According to r2SCAN, Y4CuS2 [Cmcm] has a formation energy relative to the convex hull of 8 meV per atom, a crystal binding energy relative to isolated atoms of 5.13 eV per atom, a total density of states (TDOS) at E_F of 0.47 per eV per atom, a bare electronic specific heat coefficient γ of 7.70 mJ/(mol K²) and a D_calc of 4.84 g/cm3.

At the r2SCAN level, Y₂Co₂Ru [#15] shows a formation energy relative to the convex hull of 64 meV per atom, a crystal binding energy relative to isolated atoms of 4.96 eV per atom, a total density of states (TDOS) at E_F of 0.51 per eV per atom, a bare electronic specific heat coefficient γ of 6.05 mJ/(mol K²) and a D_calc of 7.14 g/cm3.

At the r2SCAN level, PdV4Se8 [F-43m] shows a formation energy relative to the convex hull of 60 meV per atom, a crystal binding energy relative to isolated atoms of 4.10 eV per atom, a total density of states (TDOS) at E_F of 0.60 per eV per atom, a bare electronic specific heat coefficient γ of 18.5 mJ/(mol K²) and a D_calc of 5.78 g/cm3.

According to r2SCAN, MgAgAu₂ [#119] has a formation energy relative to the convex hull of 7 meV per atom, a crystal binding energy relative to isolated atoms of 3.21 eV per atom, a total density of states (TDOS) at E_F of 0.27 per eV per atom, a bare electronic specific heat coefficient γ of 2.56 mJ/(mol K²), a D_calc of 12.61 g/cm3 and a heat of formation with spin-orbit effects included of -0.359 eV per atom.

At the r2SCAN level, Ta2Ru6C [Fm-3m] shows a formation energy relative to the convex hull of 0.0 meV per atom, a crystal binding energy relative to isolated atoms of 7.13 eV per atom, a total density of states (TDOS) at E_F of 0.46 per eV per atom, a bare electronic specific heat coefficient γ of 9.81 mJ/(mol K²), a D_calc of 13.35 g/cm3 and a heat of formation with spin-orbit effects included of -0.319 eV per atom.

According to r2SCAN+rVV10, CuPdTe3 [P21/m] has a formation energy relative to the convex hull of 94 meV per atom, a crystal binding energy relative to isolated atoms of 3.36 eV per atom, a total density of states (TDOS) at E_F of 0.40 per eV per atom, a bare electronic specific heat coefficient γ of 4.70 mJ/(mol K²), a D_calc of 7.28 g/cm3 and a heat of formation with spin-orbit effects included of -0.139 eV per atom.

According to r2SCAN, NbCoP [#11] has a formation energy relative to the convex hull of 40 meV per atom, a crystal binding energy relative to isolated atoms of 5.69 eV per atom, a total density of states (TDOS) at E_F of 0.61 per eV per atom, a bare electronic specific heat coefficient γ of 4.35 mJ/(mol K²) and a D_calc of 8.00 g/cm3.

At the r2SCAN level, CaNiCuZn [R3m] shows a formation energy relative to the convex hull of 32 meV per atom, a crystal binding energy relative to isolated atoms of 3.21 eV per atom, a total density of states (TDOS) at E_F of 0.48 per eV per atom, a bare electronic specific heat coefficient γ of 4.48 mJ/(mol K²) and a D_calc of 5.19 g/cm3.

At the r2SCAN level, CoCr₂Te₄ [#12] shows a formation energy relative to the convex hull of 31 meV per atom, a crystal binding energy relative to isolated atoms of 3.30 eV per atom, a total density of states (TDOS) at E_F of 0.31 per eV per atom, a bare electronic specific heat coefficient γ of 5.04 mJ/(mol K²), a D_calc of 6.89 g/cm3 and a heat of formation with spin-orbit effects included of -0.329 eV per atom.

At the r2SCAN level, Hf₂ZrCu₄Si₄ [#71] shows a formation energy relative to the convex hull of 4 meV per atom, a crystal binding energy relative to isolated atoms of 5.36 eV per atom, a total density of states (TDOS) at E_F of 0.40 per eV per atom, a bare electronic specific heat coefficient γ of 10.3 mJ/(mol K²), a D_calc of 8.41 g/cm3 and a heat of formation with spin-orbit effects included of -0.571 eV per atom.

According to r2SCAN, NiRh₆Ir [#123] has a formation energy relative to the convex hull of 19 meV per atom, a crystal binding energy relative to isolated atoms of 5.55 eV per atom, a total density of states (TDOS) at E_F of 1.07 per eV per atom, a bare electronic specific heat coefficient γ of 20.08 mJ/(mol K²), a D_calc of 13.39 g/cm3 and a heat of formation with spin-orbit effects included of 0.003 eV per atom.

At the r2SCAN level, Sr₃Ir₂In₃ [#63] shows a formation energy relative to the convex hull of 46 meV per atom, a crystal binding energy relative to isolated atoms of 3.82 eV per atom, a total density of states (TDOS) at E_F of 0.68 per eV per atom, a bare electronic specific heat coefficient γ of 12.88 mJ/(mol K²), a D_calc of 7.55 g/cm3 and a heat of formation with spin-orbit effects included of -0.460 eV per atom.

According to r2SCAN, TaWAl₂ [#6] has a formation energy relative to the convex hull of 100 meV per atom, a crystal binding energy relative to isolated atoms of 5.95 eV per atom, a total density of states (TDOS) at E_F of 0.36 per eV per atom, a bare electronic specific heat coefficient γ of 3.44 mJ/(mol K²), a D_calc of 10.98 g/cm3 and a heat of formation with spin-orbit effects included of -0.172 eV per atom.

At the r2SCAN level, MoNiPdPt [#99] shows a formation energy relative to the convex hull of 71 meV per atom, a crystal binding energy relative to isolated atoms of 5.15 eV per atom, a total density of states (TDOS) at E_F of 0.71 per eV per atom, a bare electronic specific heat coefficient γ of 6.68 mJ/(mol K²), a D_calc of 13.55 g/cm3 and a heat of formation with spin-orbit effects included of -0.126 eV per atom.

At the r2SCAN level, YAgIn [#194] shows a formation energy relative to the convex hull of 24 meV per atom, a crystal binding energy relative to isolated atoms of 3.62 eV per atom, a total density of states (TDOS) at E_F of 0.56 per eV per atom, a bare electronic specific heat coefficient γ of 3.93 mJ/(mol K²) and a D_calc of 7.34 g/cm3.

At the r2SCAN+rVV10 level, Cs₃Pa₃ZrTe₈ [#166] shows a formation energy relative to the convex hull of 50 meV per atom, a crystal binding energy relative to isolated atoms of 4.41 eV per atom, a total density of states (TDOS) at E_F of 0.52 per eV per atom, a bare electronic specific heat coefficient γ of 18.3 mJ/(mol K²), a D_calc of 6.06 g/cm3 and a heat of formation with spin-orbit effects included of -1.138 eV per atom.

According to r2SCAN, TiVN [P21/c] has a formation energy relative to the convex hull of 97 meV per atom, a crystal binding energy relative to isolated atoms of 5.97 eV per atom, a total density of states (TDOS) at E_F of 0.46 per eV per atom, a bare electronic specific heat coefficient γ of 3.21 mJ/(mol K²) and a D_calc of 5.59 g/cm3.

At the r2SCAN level, Ag₄Au₄Sn [#139] shows a formation energy relative to the convex hull of 47 meV per atom, a crystal binding energy relative to isolated atoms of 3.20 eV per atom, a total density of states (TDOS) at E_F of 0.27 per eV per atom, a bare electronic specific heat coefficient γ of 5.67 mJ/(mol K²), a D_calc of 13.72 g/cm3 and a heat of formation with spin-orbit effects included of -0.035 eV per atom.

At the r2SCAN level, Pt3Ga7 [Im-3m] shows a formation energy relative to the convex hull of 9 meV per atom, a crystal binding energy relative to isolated atoms of 4.25 eV per atom, a total density of states (TDOS) at E_F of 0.23 per eV per atom, a bare electronic specific heat coefficient γ of 5.5 mJ/(mol K²), a D_calc of 10.47 g/cm3 and a heat of formation with spin-orbit effects included of -0.546 eV per atom.

At the r2SCAN level, CoGa4Al [I4/mcm] shows a formation energy relative to the convex hull of 36 meV per atom, a crystal binding energy relative to isolated atoms of 3.42 eV per atom, a total density of states (TDOS) at E_F of 0.38 per eV per atom, a bare electronic specific heat coefficient γ of 5.40 mJ/(mol K²) and a D_calc of 6.58 g/cm3.

According to r2SCAN+rVV10, SrLaTeSe [#160] has a formation energy relative to the convex hull of 79 meV per atom, a crystal binding energy relative to isolated atoms of 4.92 eV per atom, a total density of states (TDOS) at E_F of 0.48 per eV per atom, a bare electronic specific heat coefficient γ of 4.48 mJ/(mol K²), a D_calc of 5.64 g/cm3 and a heat of formation with spin-orbit effects included of -2.074 eV per atom.

According to r2SCAN, TiIrZn [#164] has a formation energy relative to the convex hull of 0.0 meV per atom, a crystal binding energy relative to isolated atoms of 5.13 eV per atom, a total density of states (TDOS) at E_F of 0.23 per eV per atom, a bare electronic specific heat coefficient γ of 1.65 mJ/(mol K²), a D_calc of 11.63 g/cm3 and a heat of formation with spin-orbit effects included of -0.699 eV per atom.

At the r2SCAN level, ordered Ba₀.₅Ca₁.₅Zn [#12] shows a formation energy relative to the convex hull of 35 meV per atom, a crystal binding energy relative to isolated atoms of 2.01 eV per atom, a total density of states (TDOS) at E_F of 0.86 per eV per atom, a bare electronic specific heat coefficient γ of 6.09 mJ/(mol K²) and a D_calc of 2.99 g/cm3.

According to r2SCAN, Zr₂MnNi₃ [#194] has a formation energy relative to the convex hull of 47 meV per atom, a crystal binding energy relative to isolated atoms of 5.12 eV per atom, a total density of states (TDOS) at E_F of 0.89 per eV per atom, a bare electronic specific heat coefficient γ of 12.60 mJ/(mol K²) and a D_calc of 7.94 g/cm3.

At the r2SCAN level, SrMgAg₄Al₂ [#166] shows a formation energy relative to the convex hull of 96 meV per atom, a crystal binding energy relative to isolated atoms of 2.94 eV per atom, a total density of states (TDOS) at E_F of 0.38 per eV per atom, a bare electronic specific heat coefficient γ of 7.12 mJ/(mol K²) and a D_calc of 6.02 g/cm3.

At the r2SCAN level, Nb₄C₂AsP [#187] shows a formation energy relative to the convex hull of 6 meV per atom, a crystal binding energy relative to isolated atoms of 6.72 eV per atom, a total density of states (TDOS) at E_F of 0.35 per eV per atom, a bare electronic specific heat coefficient γ of 6.56 mJ/(mol K²) and a D_calc of 7.43 g/cm3.

According to r2SCAN, Sc3ZrRh4 [R-3m] has a formation energy relative to the convex hull of 14 meV per atom, a crystal binding energy relative to isolated atoms of 5.95 eV per atom, a total density of states (TDOS) at E_F of 0.66 per eV per atom, a bare electronic specific heat coefficient γ of 12.40 mJ/(mol K²) and a D_calc of 7.83 g/cm3.

According to r2SCAN, Ti5Ir6In [Cmmm] has a formation energy relative to the convex hull of 37 meV per atom, a crystal binding energy relative to isolated atoms of 6.56 eV per atom, a total density of states (TDOS) at E_F of 0.57 per eV per atom, a bare electronic specific heat coefficient γ of 16.1 mJ/(mol K²), a D_calc of 13.73 g/cm3 and a heat of formation with spin-orbit effects included of -0.830 eV per atom.

According to r2SCAN, MgRh₃B₂ [#191] has a formation energy relative to the convex hull of 23 meV per atom, a crystal binding energy relative to isolated atoms of 5.58 eV per atom, a total density of states (TDOS) at E_F of 0.17 per eV per atom, a bare electronic specific heat coefficient γ of 2.46 mJ/(mol K²) and a D_calc of 7.86 g/cm3.

According to r2SCAN, Ti2Co4GaGe [R-3m] has a formation energy relative to the convex hull of 4 meV per atom, a crystal binding energy relative to isolated atoms of 4.88 eV per atom, a total density of states (TDOS) at E_F of 0.33 per eV per atom, a bare electronic specific heat coefficient γ of 6.24 mJ/(mol K²) and a D_calc of 8.07 g/cm3.

According to r2SCAN, Y₄ZrP₅ [#139] has a formation energy relative to the convex hull of 26 meV per atom, a crystal binding energy relative to isolated atoms of 5.69 eV per atom, a total density of states (TDOS) at E_F of 0.18 per eV per atom, a bare electronic specific heat coefficient γ of 4.3 mJ/(mol K²) and a D_calc of 4.57 g/cm3.

At the r2SCAN level, HfNbMn₂ [#139] shows a formation energy relative to the convex hull of 125 meV per atom, a crystal binding energy relative to isolated atoms of 4.83 eV per atom, a total density of states (TDOS) at E_F of 0.50 per eV per atom, a bare electronic specific heat coefficient γ of 4.72 mJ/(mol K²), a D_calc of 9.30 g/cm3 and a heat of formation with spin-orbit effects included of -0.021 eV per atom.